crystal & space group & theory & conventional cell volume (Z = 2) [Å³] \\
\hline
BePd2 & I4/mmm & PET-OMAD-S (machine-learned potential) & 72.83 \\